At the r2SCAN level, Al1 S3 Y1 in No. 148 shows an enthalpy of formation of -1.7 eV/atom. At the r²SCAN+rVV10 with HSE06 band edges level, P42/mnm ZnF2(100) on P213 FeSi(100) shows a barrier height for holes going from ZnF$_2$ to FeSi of -3.50 eV and a barrier height for electrons going from FeSi to ZnF$_2$ of 1.20 eV. According to r2SCAN, a (010)-oriented As1 P1 Si1 Zn1 surface in No. 9 (SiP-terminated, with ZnAs beneath) has an onset of empty surface states below the bulk CB edge of 0.58 eV and an isotropic surface stress f (tensile positive) of 0.8 N/m. According to HSE06, La1 Pd1 Pt4 in No. 216 has a wavenumber of the lowest-lying optical phonon at the Brillouin zone centre (negative if imaginary) of 51.84 cm^-1. At the r2SCAN level, O2 Sr1 in No. 139 shows an ε$_{inf}$ of 3.10, a frequency of the lowest-lying optic mode at the zone centre of 114 cm^-1, a maximum zone-center phonon frequency with LO-TO splitting of 928 cm^-1, a lowest polar phonon frequency of 167 cm^-1 and a static birefringence of 0.55. According to r²SCAN+rVV10, Cs1 Cu1 Gd2 S4 in No. 63 has a minimum Cu–S interatomic distance of 2.33 angstrom, a minimum Gd–S interatomic distance of 2.72 angstrom and a minimum Cs–S interatomic distance of 3.32 angstrom. At the r2SCAN level, Mg1 N1 Zr6 in No. 2 shows a minimum Zr–N interatomic distance of 2.20 angstrom and a minimum Mg–Zr interatomic distance of 2.98 angstrom. According to r²SCAN+rVV10, a Si$_2$N$_2$O(010)/Si(111) junction has a smallest cross-interface atomic separation of 1.77 angstrom.